Computed values

compound; symmetry; functional; remark; total spin moment per formula unit [μB]
LaCu₃Al₂Ta₂O₁₂; Pn-3; r2SCAN meta-GGA; the magnetic order is undecided; 2.0